DFT results

We ran DFT (PBE) on Sr2Ag2AsPb (space group P-6m2) and found that its cell volume (6 atoms) is 172.0 Å³.

We ran DFT (LDA) on Al4As3Sb (space group Amm2) and found that its unit cell volume (16 atoms) is 381.1 Å³.